DFT results

At the DFT-r2SCAN level, Tl4HgPu3O12 (Im-3m) shows a unit cell volume (40 atoms) of 636.4 Å³.
At the DFT-PBE level, rhombohedral Li<sub>2</sub>TaNbO<sub>6</sub> (R3) shows a unit cell volume (hexagonal axes) of 345.0 Å³ and a number of formula units Z of 3.
At the DFT-r2SCAN level, orthorhombic LaCo<sub>2</sub>Ga<sub>8</sub> (Pbam) shows a unit cell volume (Z = 4) of 712.4 Å³.
At the PET-MAD-S 1.6 (machine-learned potential) level, rhombohedral V<sub>5</sub>W<sub>2</sub> (R-3m) shows a unit cell volume (hexagonal axes, 21 atoms) of 299.2 Å³.
According to r2SCAN+rVV10, tetragonal HgCdGeSe<sub>4</sub> (I-4) has a unit cell volume (Z = 2) of 369.2 Å³.
At the DFT-r2SCAN level, monoclinic ZnCd<sub>2</sub>Al<sub>3</sub>Bi<sub>3</sub>Te<sub>3</sub> (Cm) shows a unit cell volume (Z = 2) of 779.3 Å³.
According to DFT (LDA), YHfGa6 (P4/mmm) has a unit cell volume (Z = 1) of 135.5 Å³ and a volume per atom of 16.93 Å³.
According to PET-OMat-S (machine-learned potential), cubic ScRhNiCd (F-43m) has a unit cell volume (16 atoms) of 257.6 Å³.
At the HSEsol level, gamma-Cu<sub>3</sub>Sn shows a unit cell volume of 222.5 Å³, a number of atoms in the cell of 16 and a volume per atom of 13.91 Å³.
According to DFT-r2SCAN, Ba2Sc2Ag2S4TeSe (Amm2) has a unit cell volume of 607.8 Å³ and a number of formula units Z of 2.
According to PET-MAD-S 1.6 (machine-learned potential), monoclinic MgGeO<sub>3</sub> (C2/m) has a unit cell volume of 216.5 Å³ and a number of atoms in the cell of 20.
At the DFT-PBEsol level, ZrTi4N (C2/c) shows a unit cell volume of 372.2 Å³, a number of atoms in the cell of 24 and a volume per atom of 15.51 Å³.
According to DFT (LDA), bcc V has a unit cell volume (2 atoms) of 25.06 Å³.
At the rVV10 level, monoclinic Zr<sub>2</sub>SSe<sub>2</sub>Te (Pm) shows a unit cell volume of 162.8 Å³ and a number of atoms in the cell of 6.
At the DFT-r2SCAN level, hexagonal ScZr<sub>8</sub> (P6/mmm) shows a unit cell volume (Z = 1) of 207.8 Å³.
At the DFT-PBE level, trigonal NbMo<sub>2</sub>CN<sub>2</sub> (P3m1) shows a unit cell volume of 63.26 Å³ and a number of atoms in the cell of 6.
At the r2SCAN+rVV10 level, Cs4La3SmSe8 (R-3m) shows a unit cell volume (hexagonal axes) of 1685 Å³ and a number of formula units Z of 3.
According to DFT (LDA), Ti2C (Fd-3m) has a unit cell volume (Z = 16) of 607.8 Å³.
According to DFT-PBE, tetragonal K<sub>2</sub>TaBiO<sub>6</sub> (P4/mmm) has a unit cell volume of 141.5 Å³ and a number of formula units Z of 1.
At the r2SCAN+U level, orthorhombic Ti<sub>11</sub>IrO<sub>24</sub> (Pmmm) shows a unit cell volume of 377.6 Å³ and a number of atoms in the cell of 36.
According to rev-vdW-DF2, tetragonal LiLaSi (P4/nmm) has a unit cell volume of 133.7 Å³, a number of atoms in the cell of 6 and a volume per atom of 22.28 Å³.
At the r2SCAN+D3(BJ) level, bcc SF6 (Im-3m) (remark: doubtful: two programs disagree under rVV10) shows a unit cell volume of 192.1 Å³ and a number of atoms in the cell of 14.
According to r2SCAN+rVV10, monoclinic Y<sub>2</sub>Bi<sub>2</sub>O (C2/m) has a unit cell volume of 510.2 Å³ and a number of atoms in the cell of 20.
According to DFT-r2SCAN, monoclinic Zn<sub>3</sub>In<sub>2</sub>Te<sub>6</sub> (Cm) has a unit cell volume (Z = 2) of 708.6 Å³ and a volume per atom of 32.21 Å³.